DFT results

In3Al2N4As (Imm2), -0.8% biaxial strain in the (001) plane by WC → DOS within ~0.2 eV of E_F 0.086 states/eV per atom
rhombohedral AlGaTe₂ (R3m, #160) by r²SCAN+rVV10 → heat of formation -0.44 eV/atom
β-W(111) deposited on Fe₃Al₂Si₃(001) by r²SCAN+rVV10 (remark: this method failed a lab check: work of separation) → work of separation 5.65 J/m^2
orthorhombic Ir₂NbMg₂ (Cmmm, #65) by r2SCAN meta-GGA → unscreened Drude plasma energy 5.16 eV, lowest bare plasma energy over all polarisations 4.88 eV, lowest bulk plasmon energy 11.61 eV, percentage of solar radiation absorbed by an opaque slab 40 %, light transmittance τ_v of a 10 nm layer 17 %, hyperbolic bandwidth 0.00 eV
tetragonal Ir₃RhCe₂Si₄ (P4̄m2, #115) by r2SCAN meta-GGA → minimum Ir–Si interatomic distance 2.40 Å, minimum Rh–Si interatomic distance 2.43 Å, minimum Ce–Ir interatomic distance 3.16 Å
Nb3Ru4Cu (I4/mmm), -3.6% biaxial strain in the (001) plane by WC (remark: doubtful) → DOS within ~0.2 eV of E_F 0.403 states/eV per atom
(001)-oriented tetragonal Hg₂CuPtPd₂ surface (P4mm, #99) by r2SCAN meta-GGA → surface energy γ 1.19 J/m^2
triclinic Hf₂ON₂ (P1, #1), C on the O site, site 1a at 0.22 0.74 0.21 by HSE06 hybrid DFT (remark: further charges may be stable) → trap level E_t − E_v (4+/2-) 1.59 eV, trap depth E_c − E_t (4+/2-) 1.57 eV
SrLaIr2Ga2 (P-3m1), (11-20) surface, 4.3 Å film by HSE06 hybrid DFT (remark: doubtful: it includes the strain energy of another functional's geometry) → surface energy γ 0.92 J/m^2
cubic OsV₆Si (Pm3̄, #200) by r2SCAN meta-GGA → heat of formation -0.43 eV/atom
triclinic ScNiBaSe₃ (P1̄, #2) by r²SCAN+rVV10 shifted to the HSE06 gap → calculated onset–gap separation (E_onset − E_gap) 0.10 eV, photon energy at which the direct absorption coefficient reaches 10 μm⁻¹ 1.54 eV, 589 nm absorption coefficient due to k-conserving transitions 5.4 per μm, limiting efficiency of a 0.5-micrometre-thick solar cell based on the direct absorption spectrum 29.9 %
trigonal BiSbTeO₆ (P3̄1c, #163) by r²SCAN shifted to the HSE06 gap+SOC → n_∞ 2.47, electronic dielectric constant 6.09, real refractive index (589 nm) 2.80, static electronic birefringence 0.076, birefringence at a wavelength of 589 nm 0.110, photon energy at which the direct absorption coefficient reaches 1 μm⁻¹ 2.17 eV